| Crystal | Symmetry | Theory | Result |
|---|---|---|---|
| Li3MnCl6 | P2_1/c | r²SCAN+U | energy above the convex hull 47 meV per atom; ρ 2.36 g/cm^3 |
| Cs3Mg2Br5Cl2 | I4/mmm | r²SCAN+rVV10 | energy above the convex hull 39 meV per atom; E_coh per atom 3.35 eV/atom; ρ 3.90 g/cm^3 |
| Ca2CrN3 | C2/c | r²SCAN | energy above the convex hull 39 meV per atom; E_coh per atom 4.79 eV/atom; ρ 3.55 g/cm^3 |
| Na7BiO6 | C2/m | r²SCAN | energy above the convex hull 15 meV per atom; E_coh per atom 3.38 eV/atom; ρ 4.02 g/cm^3; formation energy with SOC -1.429 eV/atom |
| CrSbF10 | P2_1/c | r²SCAN+U+rVV10 | energy above the convex hull 0.0 meV per atom; ρ 3.91 g/cm^3; formation energy with SOC -2.365 eV/atom |
| KSbTeO6 | P312 | r²SCAN | energy above the convex hull 0.0 meV per atom; E_coh per atom 4.02 eV/atom; ρ 4.48 g/cm^3; formation energy with SOC -1.485 eV/atom |
| RbBa2Ni2F11 | I4/mmm | r²SCAN+U | energy above the convex hull 13 meV per atom; ρ 4.43 g/cm^3 |
| BaZr2O5 | C2/m | r²SCAN | energy above the convex hull 88 meV per atom; E_coh per atom 7.02 eV/atom; ρ 5.44 g/cm^3 |